Computed values

formula	space group	method	result
BeGeAs2	I-42d	PET-OMat-S+D3(BJ) (machine-learned potential)	volume of the unit cell 312.4 Å³; number of formula units Z 4
BaMg2Sb2	P-3m1	r2SCAN	conventional cell volume 162.8 Å³; number of atoms in the cell 5
AuPd5	P4/mmm	r²SCAN+rVV10	unit cell volume 90.74 Å³; number of formula units Z 1
CSi5	P-6m2	PBEsol	volume of the conventional unit cell 198.1 Å³; number of formula units Z 2
GaInSc2N4	C2/m	PBEsol	volume of the conventional unit cell 177.3 Å³; number of formula units Z 2
Mn8B3C	P422	HSE06	cell volume V 99.07 Å³; number of atoms in the cell 12; volume per atom 8.256 Å³
WTa2N3	P3	PBEsol	unit cell volume 133.0 Å³; number of formula units Z 2; volume per atom 11.09 Å³
TaTi2N3	P63/mmc	r2SCAN	unit cell volume (12 atoms) 118.3 Å³
Hf2Sn	I4/mmm	mBEEF	cell volume (Z = 2) 126.1 Å³
Na2Tl(CO3)(PO4)	P21/m	r2SCAN	volume of the unit cell (Z = 2) 327.8 Å³
3R-AlCuO2	-	LDA	unit-cell volume (hexagonal axes) 116.3 Å³; number of atoms in the cell 12
In2GaAl2P3Sb2	Cm	r²SCAN+D3(BJ)	unit cell volume 505.9 Å³; number of atoms in the cell 20
CdHg2ZnTe4	Amm2	LDA	cell volume 513.4 Å³; number of formula units Z 2
SrSnV2WO11	Pc	r2SCAN	cell volume (64 atoms) 937.6 Å³
CoNiCuAl3	Amm2	SG4	conventional cell volume (Z = 2) 147.9 Å³
Pd2Co2Zr5	Cmce	r2SCAN	unit cell volume (Z = 4) 662.4 Å³